Computed values

1. tetragonal GeBiSbS4 (I-4m2): PET-OMat-S (machine-learned potential) unit cell volume (14 atoms) 339.3 Å³